- trigonal lithium metaniobate: DD-RSH-CAM with spin-orbit coupling calculated E_g^dir − E_g (DD-RSH-CAM) 0.10 eV
- K4CdAs2 [R-3m]: DD-RSH-CAM with spin-orbit coupling calculated E_g^dir − E_g (DD-RSH-CAM) 0.02 eV
- strontium amide [#14]: DD-RSH-CAM with spin-orbit coupling calculated E_g^dir − E_g (DD-RSH-CAM) 0.15 eV
- AgInS4Zn2 [#121]: DD-RSH-CAM with spin-orbit coupling calculated E_g^dir − E_g (DD-RSH-CAM) 0.00 eV
- Ca2Mo2O12Rb3V [#15]: DD-RSH-CAM with spin-orbit coupling calculated E_g^dir − E_g (DD-RSH-CAM) 0.04 eV
- BiMg2O6V [#62]: DD-RSH-CAM with spin-orbit coupling calculated E_g^dir − E_g (DD-RSH-CAM) 0.00 eV
- diamond cubic elemental silicon [#227]: DD-RSH-CAM calculated E_g^dir − E_g (DD-RSH-CAM) 2.17 eV
- Cd2O3Zn [#44]: DD-RSH-CAM with spin-orbit coupling calculated E_g^dir − E_g (DD-RSH-CAM) 0.00 eV